formula; symmetry; method; remark; result
Ca2AuSb; Fm-3m; DFT (r2SCAN); -; volume of the conventional unit cell (Z = 4) 421.8 Å³
TaSiN3; Pmn2_1; DFT (r2SCAN); -; "unit-cell volume 116.4 Å³; number of formula units Z 2"
Nb2O5; P-1; rev-vdW-DF2; -; volume of the conventional unit cell (Z = 1) 92.94 Å³
Tl8SnO6; R-3; r²SCAN+rVV10; -; volume of the unit cell (hexagonal axes, 45 atoms) 921.1 Å³
LiScSe2; P-6m2; DFT (PBEsol); -; unit cell volume (4 atoms) 94.38 Å³
SnPbZrNbO6; Imm2; DFT (PBEsol); -; "cell volume V 277.5 Å³; number of atoms in the cell 20"
CoCr2Te4; C2/m; MACE-MPA-0 (machine-learned potential); -; "volume of the unit cell 316.6 Å³; number of atoms in the cell 14; volume per atom 22.62 Å³"
β-U3O8; -; MACE-MPA-0 (machine-learned potential); -; unit cell volume (44 atoms) 685.6 Å³
Y3LuGa4; Cm; DFT (PBEsol); -; volume of the conventional unit cell (16 atoms) 363.7 Å³
ScCl2F; Immm; r²SCAN+rVV10; -; "unit cell volume 172.2 Å³; number of atoms in the cell 8"
CdGeN2; R3m; DFT (PBEsol); -; unit-cell volume (hexagonal axes, 12 atoms) 162.0 Å³
Ga4PAs2Sb; Pmm2; DFT-LDA; -; "unit cell volume 181.5 Å³; number of atoms in the cell 8"
CdI2-type PtSe2; -; rev-vdW-DF2; -; "unit-cell volume 62.73 Å³; number of formula units Z 1"
C2H7N3S2; P-1; rVV10; -; cell volume V (Z = 2) 273.6 Å³
NbMo3S7Se; Pm; GFN1-xTB (tight binding); doubtful: it relaxed to a cell whose proportions differ from the given one's by over 8%; "volume of the unit cell 209.9 Å³; number of atoms in the cell 12"
KTlPb2Br6; R3; DFT (r2SCAN); -; "unit cell volume (hexagonal axes) 1156 Å³; number of formula units Z 3"
Sr4CoTaO8; Cmmm; PBE+U; -; unit cell volume (28 atoms) 386.4 Å³
rhombohedral LaFeO3; -; CHGNet 0.3.0 (machine-learned potential); -; cell volume V (hexagonal axes, Z = 6) 375.0 Å³
Zr3OS5; Cm; r²SCAN+rVV10; -; unit-cell volume (Z = 2) 392.0 Å³
Ca3Co16AlO32; C2; r²SCAN+U; -; "conventional cell volume 1150 Å³; number of atoms in the cell 104"
chalcopyrite CuGaSe2; I-42d; HSE06+D3; -; "conventional cell volume 338.9 Å³; number of formula units Z 4"
Ta3Co5; Cmmm; PET-OMat-S (machine-learned potential); -; unit cell volume (16 atoms) 211.9 Å³
SnBiSbTe4; C2/m; PET-MAD-S 1.6 (machine-learned potential); -; "unit cell volume (Z = 4) 906.9 Å³; volume per atom 32.39 Å³"
antifluorite Na2Te; -; PET-MAD-S 1.6 (machine-learned potential); -; "unit-cell volume 383.7 Å³; number of formula units Z 4; volume per atom 31.98 Å³"